KAuTe in Pmma (temperature: 600, doping: 20) was studied in r²SCAN, where its ratio of the best axis's power factor to that of a mix of grains, with holes equals 2.28.
Within WC, WSiC2 in P3m1 is found to have a formation energy of 0.3 eV per atom.